Simulation summary

When Ru2LaP2 (#139) is calculated with r2SCAN, the plasma energy is 4.4 eV, the root mean square Fermi speed is 0.49 ×10⁶ m/s, the coupling weighted logarithmic mean phonon energy is 14 meV, the coupling weighted root mean square phonon energy is 21 meV, the lambda times mean square phonon energy is 310 meV² and the phonon energy below which half of lambda lies is 11 meV.
When GaAl2PAs2 (#44) is calculated with PBEsol (remark: without LO-TO splitting), the highest zone-center phonon is 424 cm-1.
When SnW2O8 (P2/c) is calculated with r2SCAN, the electronic permittivity by r2SCAN is 4.35.
When YCaS2 (#194) is calculated with r2SCAN, the mean Bader charge (Ca) is 1.42 e, the mean Bader charge (Y) is 1.82 e and the mean Bader charge (S) is -1.62 e.
When the (11-24) barium rhenium hydride surface (#194) (terminated by a half layer of H over H, a half layer of H, a half layer of H and BaReH, from the bulk band edges) is calculated with r2SCAN, the surface electron affinity is 2.6 eV.
When TcAg3Cl7 (#8) is calculated with r2SCAN+rVV10, the mean spins with what they induce (Tc) is 3 μB.
We ran PBEsol+D3 on NaAgC2 (P4/mmm) and found that its electron effective mass is 0.37 m_e.
When Ir2AlSi (Fm-3m) is calculated with HSE06, the density of states within about 0.2 eV of the Fermi level is 0.941 states/eV per atom and the mean Fermi velocity is 2.987 10⁵ m/s.
We ran r2SCAN on NaCmMo2O8 (#82) and found that its energy above hull is 0.0 meV/atom, its cohesive energy is 5.81 eV/atom, its density is 6.19 g/cm³, its net moment is 0.00 μB per formula unit and its formation energy with spin-orbit coupling is -2.564 eV/atom.
We ran r2SCAN+rVV10 with HSE06 band edges on Fm-3m LaMg3(100) on Cmcm Ta3N5(110) (remark: this method failed a lab check: a barrier's change between two metals on one substrate) and found that its electron barrier is 0.236 eV and its hole barrier is 2.00 eV.
When ZnSnGaOx glass (Zn:Sn:Ga = 47:37:16) is calculated with r2SCAN+rVV10 (remark: a learned potential made the glass), the density is 6.066 g/cm³, the Young's modulus is 113.234 GPa, the mean coordination of the cations is 4.988, the mean bond length is 2.011 Å and the formation energy is -1.733 eV/atom.
We ran HSE06 on HgCeRbTe3 (#63) and found that its calculated least direct gap is 1.79 eV.
We ran HSE06 on Au5SiSb (#123) (remark: doubtful) and found that its density of states within about 0.4 eV of the Fermi level is 0.237 states/eV per atom.
We ran r2SCAN+rVV10 on 1T-ZrTe2 (P-3m1) and found that its resistivity times mean free path along worst axis is 146 ×10⁻¹⁶ Ω m².
We ran r2SCAN on NdRh3B (Pm-3m) (remark: 4f levels left out) and found that its calculated band gap is 0.0 eV.
When Ga3CuAs2Te2 (#115) is calculated with r2SCAN+rVV10 and r2SCAN, the elastic constant (C11) is 121 GPa, the elastic constant (C12) is 26.9 GPa, the elastic constant (C13) is 49.6 GPa, the elastic constant (C33) is 99.0 GPa, the elastic constant (C44) is 45.6 GPa and the elastic constant (C66) is 24.4 GPa.
When MgSn (Pmmn) is calculated with r2SCAN, the calculated band gap with spin-orbit coupling is 0.00 eV.
When ZrScP2 (#227) is calculated with MS-B86bl, the density of states within about 0.4 eV of the Fermi level is 0.345 states/eV per atom.
When a dysprosium-on-niobium antisite defect in scheelite-type dysprosium orthoniobate is calculated with r2SCAN with HSE06 band edges, the emission width at 300 K (electron capture at charge +2) is 0.99 eV.
We ran r2SCAN on TiTa2B2 (P4/mbm) and found that its colour CIELAB (L*) is 77, its colour CIELAB (a*) is -1, its colour CIELAB (b*) is 2 and its colour CIELAB (C*) is 3.
When L10 MnPt (+0.75% (110) biaxial strain) is calculated with PBEsol, the magnetic moment is 0.0 μB/atom.
When BaV2SbO8 (P-3) is calculated with r2SCAN+U, the mean Bader charge (Ba) is 1.69 e, the mean Bader charge (V) is 2.23 e, the mean Bader charge (Sb) is 2.89 e and the mean Bader charge (O) is -1.13 e.
We ran r2SCAN on MnZr6Si2 (#189) and found that its colour CIELAB (L*) is 78, its colour CIELAB (a*) is 1, its colour CIELAB (b*) is 3 and its colour CIELAB (C*) is 3.
When Pt2PdRh8 (#12) is calculated with r2SCAN, the field gradient Vzz (Pd) is -0.36 ×10²¹ V/m², the quadrupole coupling size (Pd) is 5.79 MHz and the highest NQR line (Pd) is 1.56 MHz.
We ran r2SCAN on YPdCu (P-6m2) and found that its wavelength (dip in reflectance) is 630 nm and its reflectance (dip in reflectance) is 44 %.
When Zn4FeMn (#123) is calculated with r2SCAN, the elastic constant (C11) is 161 GPa, the elastic constant (C12) is 34.7 GPa, the elastic constant (C13) is 93.8 GPa, the elastic constant (C33) is 121 GPa, the elastic constant (C44) is 71.3 GPa and the elastic constant (C66) is 27.2 GPa.
When single-layer BiOCl on a Mo(110) electrode is calculated with r2SCAN+rVV10 (remark: the sheet didn't stay whole), the unrelaxed work of separation is 1.926 J/m², the spacing is 2.336 Å, the work function of the contact is 4.652 eV and the change of vacuum level on adding the sheet is -0.186 eV.
When Zr7Cs3BCl20 (#167) is calculated with HSE06, the calculated least direct gap is 1.93 eV and the calculated band gap with spin-orbit coupling is 1.90 eV.
We ran r2SCAN on MgBa3Sb2O9 (#164) and found that its vibrational free energy (50 K) is 57 meV/atom, its vibrational free energy (100 K) is 55 meV/atom, its vibrational free energy (200 K) is 45 meV/atom, its vibrational free energy (298 K) is 25 meV/atom, its vibrational free energy (600 K) is -71 meV/atom and its vibrational free energy (1000 K) is -256 meV/atom.
We ran HSE06 on the (010) surface of La2ScAlS6 (P21/c) (ending in S over S and La, from the bulk band edges) and found that its surface ionization energy is 6.7 eV.
When AlYSiOx glass (Al:Y:Si = 57:32:11) is calculated with a learned potential, the density is 3.668 g/cm³, the number density is 78.630 atoms/nm³ and the mean coordination of the cations is 5.001.
We ran r2SCAN+rVV10 on Ca4PCl5 (#12) and found that its formation energy is -2.5 eV/atom.